First-principles data

Cu₂O (Aem2, #39)
functional: r2SCAN+U
volume of the conventional unit cell: 955.4 Å³
number of atoms in the cell: 72